DFT results

compound; space group; theory; result
In2CrCl2F2; No. 2; r²SCAN+U+rVV10; unit cell volume (7 atoms) 149.1 Å³
pyrite-type RuTe2; -; r²SCAN; "unit cell volume 267.2 Å³; number of atoms in the cell 12"
TiNi4Al5; P4/mmm; PBEsol; unit cell volume (10 atoms) 125.4 Å³
RbO; No. 64; mBEEF; "unit cell volume 369.6 Å³; number of atoms in the cell 16; volume per atom 23.10 Å³"
KNa2PS4; No. 121; MACE-MPA-0 (machine-learned potential); "unit cell volume 410.8 Å³; number of formula units Z 2"
YPt7In2; No. 139; r²SCAN; unit cell volume (20 atoms) 374.8 Å³
NaTl-type LiCd; -; PBEsol; unit cell volume (Z = 8) 285.1 Å³
CsHoZnTe3; No. 63; vdW-DF2; "unit cell volume 946.1 Å³; number of atoms in the cell 24"
GeC; No. 166; PBE; unit cell volume (hexagonal axes, Z = 6) 151.5 Å³
ScTaO4; No. 36; SevenNet-l3i5 (machine-learned potential); "unit cell volume 314.4 Å³; number of atoms in the cell 24"
Sr2Ir3Ag; No. 166; PBEsol; "unit cell volume (hexagonal axes) 347.2 Å³; number of formula units Z 3"
Hf6Rh4Au3Sn7; No. 146; r²SCAN; unit cell volume (hexagonal axes, Z = 3) 1334 Å³
In2Ga3AsBi4; No. 160; HSE06; "unit cell volume (hexagonal axes) 980.5 Å³; number of formula units Z 3"
NiAl4; No. 87; PBEsol; "unit cell volume 143.3 Å³; number of formula units Z 2"
ZrHf3N4; I4/mmm; r²SCAN+SOC; "unit cell volume 187.1 Å³; number of formula units Z 2"
Ca2Hg3CdO6; No. 12; r²SCAN; "unit cell volume 406.8 Å³; number of formula units Z 2"
ZrMo3; No. 225; SCAN; "unit cell volume 267.2 Å³; number of atoms in the cell 16"
CuAu5; No. 123; r²SCAN; "unit cell volume (Z = 1) 99.24 Å³; volume per atom 16.54 Å³"
MgCu2-type NdPt2; -; HSE06; "unit cell volume 463.4 Å³; number of formula units Z 8"
In3AlP3As; No. 38; PET-OMat-S (machine-learned potential); "unit cell volume 410.1 Å³; number of formula units Z 2"
InGaAl3N5; No. 160; PBEsol; "unit cell volume (hexagonal axes) 347.9 Å³; number of formula units Z 3"
Fe2P; No. 140; SevenNet-l3i5 (machine-learned potential); "unit cell volume 135.2 Å³; number of formula units Z 4"
BiAlSe3; No. 160; MACE-MPA-0+D3(BJ) (machine-learned potential); "unit cell volume (hexagonal axes) 365.9 Å³; number of formula units Z 3"
La2RuBiO6; No. 225; LDA; "unit cell volume 561.5 Å³; number of formula units Z 4"